Simulation summary

Q: What does HSE06 + SOC give for negative charge carriers (e⁻) in monoclinic AgO₄PZn (P2₁/c)?
A: The Seebeck coefficient at 300 K (doping 1e+18 per cm³) is -402 μV/K, the Seebeck coefficient at 300 K (doping 1e+19 per cm³) is -211 μV/K and the Seebeck coefficient at 300 K (doping 1e+20 per cm³) is -67 μV/K.

Task: estimate the r2SCAN + SOC result for holes in Hg2CdTe2Se (Cmc21) (remark: The undoped crystal's own electrons and holes change the coefficient by 10 μV/K or more up to 10¹⁹ per cm³ at 300 K, up to 10²⁰ at 600 K and up to 10²⁰ at 900 K, and the second set's often at heavier doping and lower temperature too. Those values, of which some even have their sign reversed, hang on the gap, and on giving electrons and holes the same relaxation time. r2SCAN can close a real gap. HSE06 gives these bands a gap of 0.25 eV).
Answer: Seebeck coefficient at 300 K (doping 1e+18 per cm³) -43 μV/K, Seebeck coefficient at 300 K (doping 1e+19 per cm³) 172 μV/K, Seebeck coefficient at 300 K (doping 1e+20 per cm³) 112 μV/K and Seebeck coefficient at 300 K (doping 1e+21 per cm³) 31 μV/K

Task: estimate the HSE06 + SOC result for electrons in Rb2KInF6 (P21/c).
Answer: Seebeck coefficient at 300 K (doping 1e+18 per cm³) -418 μV/K, Seebeck coefficient at 300 K (doping 1e+19 per cm³) -226 μV/K and Seebeck coefficient at 300 K (doping 1e+20 per cm³) -76 μV/K

Task: estimate the HSE06 + SOC result for holes in SiNF (Pmn21).
Answer: Seebeck coefficient at 300 K (doping 1e+18 per cm³) 594 μV/K, Seebeck coefficient at 300 K (doping 1e+19 per cm³) 397 μV/K, Seebeck coefficient at 300 K (doping 1e+20 per cm³) 208 μV/K and Seebeck coefficient at 300 K (doping 1e+21 per cm³) 73 μV/K

Task: estimate the HSE06 + SOC result for electrons in CaSn4Te5 (Immm).
Answer: Seebeck coefficient at 300 K (doping 1e+18 per cm³) -328 μV/K, Seebeck coefficient at 300 K (doping 1e+19 per cm³) -181 μV/K, Seebeck coefficient at 300 K (doping 1e+20 per cm³) -82 μV/K and Seebeck coefficient at 300 K (doping 1e+21 per cm³) -43 μV/K

Q: What does HSE06 + SOC give for positive charge carriers (holes) in monoclinic BaO₈TiV₂ (C2/m)?
A: The Seebeck coefficient at 300 K (doping 1e+18 per cm³) is 666 μV/K, the Seebeck coefficient at 300 K (doping 1e+19 per cm³) is 467 μV/K, the Seebeck coefficient at 300 K (doping 1e+20 per cm³) is 271 μV/K and the Seebeck coefficient at 300 K (doping 1e+21 per cm³) is 91 μV/K.

Task: estimate the r2SCAN + SOC result for electrons in YbCuBi (P63mc) (remark: The undoped crystal's own electrons and holes change the coefficient by 10 μV/K or more up to 10²¹ per cm³ at 300 K, up to 10²¹ at 600 K and up to 10²¹ at 900 K, and the second set's often at heavier doping and lower temperature too. Those values hang on the overlap, and on giving electrons and holes the same relaxation time. r2SCAN can close a real gap. HSE06 gives these bands no gap).
Answer: Seebeck coefficient at 300 K (doping 1e+18 per cm³) -55 μV/K, Seebeck coefficient at 300 K (doping 1e+19 per cm³) -55 μV/K, Seebeck coefficient at 300 K (doping 1e+20 per cm³) -53 μV/K and Seebeck coefficient at 300 K (doping 1e+21 per cm³) -39 μV/K

Task: estimate the r2SCAN + SOC result for negative charge carriers (e⁻) in tetragonal In₂Te₅ (I4/m) (remark: The undoped crystal's own electrons and holes change the coefficient by 10 μV/K or more up to 10¹⁸ per cm³ at 900 K, and the second set's often at heavier doping and lower temperature too. Those values hang on the gap, and on giving electrons and holes the same relaxation time. r2SCAN usually makes a gap too narrow. HSE06 gives these bands a gap of 1.45 eV).
Answer: Seebeck coefficient at 300 K (doping 1e+18 per cm³) -480 μV/K, Seebeck coefficient at 300 K (doping 1e+19 per cm³) -289 μV/K, Seebeck coefficient at 300 K (doping 1e+20 per cm³) -137 μV/K and Seebeck coefficient at 300 K (doping 1e+21 per cm³) -51 μV/K

Q: What does HSE06 + SOC give for negative charge carriers (e⁻) in tetragonal Ag₂SiTe₄Zn (I-4)?
A: The Seebeck coefficient at 300 K (doping 1e+18 per cm³) is -276 μV/K, the Seebeck coefficient at 300 K (doping 1e+19 per cm³) is -153 μV/K, the Seebeck coefficient at 300 K (doping 1e+20 per cm³) is -80 μV/K and the Seebeck coefficient at 300 K (doping 1e+21 per cm³) is -33 μV/K.

Q: What does r2SCAN + SOC give for positive charge carriers (holes) in triclinic Ba₂F₁₈Zn₇ (P-1) (remark: The holes are so heavy that they may hop rather than move in bands, which the calculation assumes)?
A: The Seebeck coefficient at 300 K (doping 1e+18 per cm³) is 763 μV/K, the Seebeck coefficient at 300 K (doping 1e+19 per cm³) is 565 μV/K, the Seebeck coefficient at 300 K (doping 1e+20 per cm³) is 367 μV/K and the Seebeck coefficient at 300 K (doping 1e+21 per cm³) is 170 μV/K.

Task: estimate the r2SCAN + SOC result for holes in KSeO2F (P21/m).
Answer: Seebeck coefficient at 300 K (doping 1e+18 per cm³) 702 μV/K, Seebeck coefficient at 300 K (doping 1e+19 per cm³) 504 μV/K, Seebeck coefficient at 300 K (doping 1e+20 per cm³) 307 μV/K and Seebeck coefficient at 300 K (doping 1e+21 per cm³) 127 μV/K

Q: What does HSE06 + SOC give for electrons in Cu2ZnSnTe3Se (Cm)?
A: The Seebeck coefficient at 300 K (doping 1e+18 per cm³) is -299 μV/K, the Seebeck coefficient at 300 K (doping 1e+19 per cm³) is -127 μV/K and the Seebeck coefficient at 300 K (doping 1e+20 per cm³) is -51 μV/K.

Task: estimate the r2SCAN + SOC result for positive charge carriers (holes) in monoclinic AlPSiSr₂ (P2₁/m) (remark: The undoped crystal's own electrons and holes change the coefficient by 10 μV/K or more up to 10¹⁸ per cm³ at 600 K and up to 10¹⁹ at 900 K, and the second set's often at heavier doping and lower temperature too. Those values hang on the gap, and on giving electrons and holes the same relaxation time. r2SCAN usually makes a gap too narrow. HSE06 gives these bands a gap of 0.73 eV).
Answer: Seebeck coefficient at 300 K (doping 1e+18 per cm³) 423 μV/K, Seebeck coefficient at 300 K (doping 1e+19 per cm³) 232 μV/K and Seebeck coefficient at 300 K (doping 1e+20 per cm³) 86 μV/K

Task: estimate the r2SCAN + SOC result for positive charge carriers (holes) in monoclinic Ca₃N₇P₃ (P2/c).
Answer: Seebeck coefficient at 300 K (doping 1e+18 per cm³) 652 μV/K, Seebeck coefficient at 300 K (doping 1e+19 per cm³) 454 μV/K, Seebeck coefficient at 300 K (doping 1e+20 per cm³) 260 μV/K and Seebeck coefficient at 300 K (doping 1e+21 per cm³) 83 μV/K

Task: estimate the r2SCAN + SOC result for positive charge carriers (holes) in rhombohedral Ca₄O₆Pt (R-3c) (remark: The holes are so heavy that they may hop rather than move in bands, which the calculation assumes).
Answer: Seebeck coefficient at 300 K (doping 1e+18 per cm³) 777 μV/K, Seebeck coefficient at 300 K (doping 1e+19 per cm³) 579 μV/K, Seebeck coefficient at 300 K (doping 1e+20 per cm³) 380 μV/K and Seebeck coefficient at 300 K (doping 1e+21 per cm³) 177 μV/K

Task: estimate the HSE06 + SOC result for positive charge carriers (holes) in rhombohedral Mg₂NbO₆Sc (R3).
Answer: Seebeck coefficient at 300 K (doping 1e+18 per cm³) 652 μV/K, Seebeck coefficient at 300 K (doping 1e+19 per cm³) 455 μV/K, Seebeck coefficient at 300 K (doping 1e+20 per cm³) 268 μV/K and Seebeck coefficient at 300 K (doping 1e+21 per cm³) 133 μV/K